Simulation summary

According to HSE06, POF (P21) has an electronic dielectric constant of 2.60, an index of refraction of 1.61, a birefringence Δn of 0.220, a reflectance R (hν < E_g) of 0.055 and an α_e of 3.78 Å³ per formula unit. According to HSE06, Au3F8 (P21/c) has an electronic dielectric constant of 3.12, an index of refraction of 1.77, a birefringence Δn of 0.333, a reflectance R (hν < E_g) of 0.077 and an α_e of 15.2 Å³ per formula unit.